Computed values

When AuGa4Ti5 [No. 123] is calculated with DFT (r2SCAN), the fractional change in magnetic moment per fractional change in volume is 3.47 and the bulk modulus (K) is 129 GPa.
We ran DFT (r2SCAN) on CCoPtSc2 [No. 123] and found that its fractional change in magnetic moment per fractional change in volume is 1.34 and its bulk modulus (K) is 147 GPa.
We ran DFT (r2SCAN) on Ti10CuSn6 [P-31m] and found that its fractional change in magnetic moment per fractional change in volume is 3.87 and its bulk modulus (K) is 111 GPa.
When CuNi4Y [No. 65] is calculated with DFT (r2SCAN), the fractional change in magnetic moment per fractional change in volume is 3.32 and the bulk modulus (K) is 155 GPa.
When EuFe2Si2 [No. 139] is calculated with DFT (r2SCAN), the fractional change in magnetic moment per fractional change in volume is 0.63 and the bulk modulus (K) is 90.4 GPa.
When Co9HfSc2 [No. 166] is calculated with DFT (r2SCAN), the fractional change in magnetic moment per fractional change in volume is 0.93 and the bulk modulus (K) is 151 GPa.
When IrNiRh [No. 12] is calculated with DFT (r2SCAN), the fractional change in magnetic moment per fractional change in volume is 9.65 and the bulk modulus (K) is 262 GPa.
We ran DFT (r2SCAN) on Cr3Mo2V4 [No. 164] and found that its fractional change in magnetic moment per fractional change in volume is 6.05 and its bulk modulus (K) is 141 GPa.
We ran DFT (r2SCAN) on Ge3Mn2RuSc3 [No. 38] and found that its fractional change in magnetic moment per fractional change in volume is 0.75 and its bulk modulus (K) is 107 GPa.
When Sc6YZr [No. 187] is calculated with DFT (r2SCAN), the fractional change in magnetic moment per fractional change in volume is 0.84 and the bulk modulus (K) is 57.1 GPa.
When CrCoRh2 [I4/mmm] is calculated with DFT (r2SCAN), the fractional change in magnetic moment per fractional change in volume is 1.18 and the bulk modulus (K) is 192 GPa.
We ran DFT (r2SCAN) on Fe5Hf [No. 216] and found that its fractional change in magnetic moment per fractional change in volume is 0.72 and its bulk modulus (K) is 168 GPa.
When HfFe6Sn6 [P6/mmm] is calculated with DFT (r2SCAN), the fractional change in magnetic moment per fractional change in volume is 0.72 and the bulk modulus (K) is 114 GPa.
When MoS5SeTa2 [No. 8] is calculated with r2SCAN+rVV10, the fractional change in magnetic moment per fractional change in volume is 2.41 and the bulk modulus (K) is 38.3 GPa.
When NbRu4V3 [No. 123] is calculated with DFT (r2SCAN), the fractional change in magnetic moment per fractional change in volume is 10.7 and the bulk modulus (K) is 250 GPa.
We ran DFT (r2SCAN) on Nb3S6W [No. 182] and found that its fractional change in magnetic moment per fractional change in volume is 1.52 and its bulk modulus (K) is 117 GPa.